Simulation summary

monoclinic Rb<sub>2</sub>Se<sub>4</sub>Te (C2/m), (22-1) face / r2SCAN+rVV10 / surface energy: 0.32 J/m^2